{"compound": "MgPb2ZnTe4", "space_group": "I-4", "method": "PET-OMat-S (machine-learned potential)", "volume of the conventional unit cell [Å³]": 634.1, "number of formula units Z": 2}
{"compound": "ZrW2O8", "space_group": "C2/c", "method": "DFT-HSE06", "volume of the conventional unit cell [Å³]": 574.2, "number of atoms in the cell": 44, "volume per atom [Å³]": 13.05}
{"compound": "Pt5RuGe2Si", "space_group": "Pm", "method": "MACE-MPA-0 (machine-learned potential)", "volume of the conventional unit cell (9 atoms) [Å³]": 137.1}
{"compound": "CaLaPdAu", "space_group": "F-43m", "method": "DFT-r2SCAN", "volume of the conventional unit cell [Å³]": 387.7, "number of atoms in the cell": 16}
{"compound": "YInO3", "space_group": "P63cm", "method": "r2SCANh", "volume of the conventional unit cell (30 atoms) [Å³]": 417.3}
{"compound": "Li2P3", "space_group": "C2/m", "method": "DFT-r2SCAN", "volume of the conventional unit cell [Å³]": 345.8, "number of atoms in the cell": 20}
{"compound": "Ba5O4(O2)", "space_group": "Cm", "method": "DFT-PBEsol", "volume of the conventional unit cell [Å³]": 431.9, "number of formula units Z": 2}
{"compound": "Na2HgO2", "space_group": "I4/mmm", "method": "PET-OMat-S (machine-learned potential)", "volume of the conventional unit cell (10 atoms) [Å³]": 161.3}
{"compound": "Cd2SeTe", "space_group": "Cm", "method": "Stillinger-Weber (force field)", "volume of the conventional unit cell [Å³]": 491.7, "number of formula units Z": 4}
{"compound": "LuAuBe4", "space_group": "F-43m", "method": "DFT-r2SCAN", "volume of the conventional unit cell [Å³]": 300.5, "number of atoms in the cell": 24}
{"compound": "Ba4Tc3O10", "space_group": "I4/mmm", "method": "DFT-r2SCAN", "volume of the conventional unit cell [Å³]": 480.4, "number of formula units Z": 2}
{"compound": "VGeS4", "space_group": "I41md", "method": "DFT (LDA)", "volume of the conventional unit cell [Å³]": 433.1, "number of atoms in the cell": 24, "volume per atom [Å³]": 18.05}
{"compound": "LiMg2In2", "space_group": "Cmcm", "method": "DFT-PBEsol", "volume of the conventional unit cell [Å³]": 424.2, "number of atoms in the cell": 20}
{"compound": "Y6Zr3N8F2", "space_group": "R-3m", "method": "DFT (LDA)", "volume of the conventional unit cell (hexagonal axes) [Å³]": 738.1, "number of formula units Z": 3}
{"compound": "phase III KNO3", "method": "DFT-r2SCAN", "volume of the conventional unit cell (hexagonal axes) [Å³]": 223.9, "number of formula units Z": 3}
{"compound": "Cd6SeSTe4", "space_group": "Cm", "method": "PET-OMat-S (machine-learned potential)", "volume of the conventional unit cell [Å³]": 801.6, "number of atoms in the cell": 24}
{"compound": "ScS", "space_group": "P63/mmc", "method": "DFT-r2SCAN", "volume of the conventional unit cell (Z = 2) [Å³]": 72.12}
{"compound": "RhTe", "space_group": "P63mc", "method": "PET-OMAD-S (machine-learned potential)", "volume of the conventional unit cell (Z = 2) [Å³]": 93.58, "volume per atom [Å³]": 23.40}
{"compound": "B2CTe", "space_group": "R3m", "method": "rVV10", "volume of the conventional unit cell (hexagonal axes) [Å³]": 156.9, "number of formula units Z": 3}
{"compound": "Ga2Sc2BN5", "space_group": "Imm2", "method": "DFT-PBEsol", "volume of the conventional unit cell [Å³]": 223.6, "number of atoms in the cell": 20, "volume per atom [Å³]": 11.18}
{"compound": "CaLaAgSe2S", "space_group": "Pnma", "method": "DFT-r2SCAN", "volume of the conventional unit cell (24 atoms) [Å³]": 602.2}
{"compound": "PtPd4", "space_group": "I4/m", "method": "DFT-PBEsol", "volume of the conventional unit cell [Å³]": 146.2, "number of atoms in the cell": 10}
{"compound": "Pd5SiAs", "space_group": "P4/mmm", "method": "DFT-HSE06", "volume of the conventional unit cell (Z = 1) [Å³]": 105.4}
{"compound": "PdCo2", "space_group": "P-3m1", "method": "DFT-PBE", "volume of the conventional unit cell (3 atoms) [Å³]": 37.82}